Q: What does rev-vdW-DF2 give for trigonal ZrPt4S7Se3 (space group P3m1)?
A: The unit cell volume (Z = 1) is 294.5 Å³.

Q: What does rev-vdW-DF2 give for Bi2O3 (space group R3m)?
A: The volume of the conventional unit cell (hexagonal axes, 15 atoms) is 287.7 Å³.

Q: What does MACE-MPA-0+D3(BJ) (machine-learned potential) give for trigonal BaPb2Zr2TiO9 (space group P3m1)?
A: The volume of the unit cell (Z = 1) is 212.2 Å³ and the volume per atom is 14.15 Å³.

Q: What does HISS give for CdTl4P4S (space group R3m)?
A: The unit cell volume (hexagonal axes, 30 atoms) is 789.5 Å³.

Q: What does DFT-LDA give for monoclinic ZnCdHgAsI3 (space group Pm)?
A: The unit-cell volume (7 atoms) is 231.6 Å³ and the volume per atom is 33.09 Å³.

Q: What does B3LYP give for hexagonal La2O3 (space group P-3m1)?
A: The cell volume is 84.70 Å³ and the number of atoms in the cell is 5.

Q: What does PET-OMat-S+D3(BJ) (machine-learned potential) give for orthorhombic BFCl2 (space group Cmcm)?
A: The cell volume (16 atoms) is 368.4 Å³.

Q: What does DFT (PBEsol) give for Np2TaRh9 (space group P-3m1)?
A: The unit cell volume is 180.6 Å³ and the number of formula units Z is 1.

Task: estimate the r2SCAN meta-GGA result for Pm3Tm (space group P63/mmc).
Answer: volume of the unit cell 274.2 Å³ and number of atoms in the cell 8

Task: estimate the r2SCAN meta-GGA result for monoclinic InGaAl4N5As (space group Cm).
Answer: volume of the unit cell 310.4 Å³ and number of formula units Z 2

Task: estimate the r2SCAN meta-GGA result for Mg2Hg6S5Se3 (space group P3m1).
Answer: cell volume V 424.4 Å³ and number of formula units Z 1

Q: What does MACE-MPA-0 (machine-learned potential) give for hexagonal Y2O2S (space group P-3m1)?
A: The conventional cell volume (5 atoms) is 83.56 Å³ and the volume per atom is 16.71 Å³.

Q: What does PBE+D3(BJ) give for 4H(b)-TaSe2?
A: The unit cell volume (Z = 4) is 249.7 Å³.

Q: What does DFT (PBEsol) give for hexagonal La2YScO6 (space group P-6m2)?
A: The cell volume V is 192.8 Å³, the number of atoms in the cell is 10 and the volume per atom is 19.28 Å³.

Task: estimate the DFT-LDA result for hexagonal LiPbSn (space group P63/mmc).
Answer: unit cell volume 150.4 Å³, number of formula units Z 2 and volume per atom 25.06 Å³

Task: estimate the DFT (PBE) result for tetragonal SiGe (space group I-4m2).
Answer: cell volume V 69.03 Å³ and number of atoms in the cell 4

Q: What does r2SCAN meta-GGA give for monoclinic Sr2FeAl3O8 (space group P21)?
A: The cell volume is 392.8 Å³ and the number of formula units Z is 2.

Task: estimate the r2SCAN+rVV10 result for monoclinic Sr2SnSiO6 (space group P21).
Answer: unit cell volume 302.8 Å³ and number of formula units Z 2

Q: What does B3LYP give for orthorhombic NaBaP3O9 (space group P212121)?
A: The cell volume (Z = 4) is 829.4 Å³ and the volume per atom is 14.81 Å³.

Task: estimate the MACE-MPA-0 (machine-learned potential) result for α-TiPt.
Answer: unit-cell volume (4 atoms) 62.54 Å³

Task: estimate the r2SCAN meta-GGA result for hexagonal CaMg2(SO4)3 (space group P63/m).
Answer: volume of the unit cell 442.4 Å³ and number of formula units Z 2

Task: estimate the r2SCAN+rVV10 result for monoclinic ZrSeF2 (space group P2/m).
Answer: volume of the conventional unit cell (32 atoms) 551.0 Å³

Task: estimate the DFT (PBEsol) result for trigonal MgCd2SSe2 (space group P3m1).
Answer: volume of the conventional unit cell 124.7 Å³, number of atoms in the cell 6 and volume per atom 20.78 Å³

Task: estimate the r2SCAN meta-GGA result for monoclinic ZrCr5P3 (space group P21/m).
Answer: unit cell volume 242.6 Å³, number of atoms in the cell 18 and volume per atom 13.48 Å³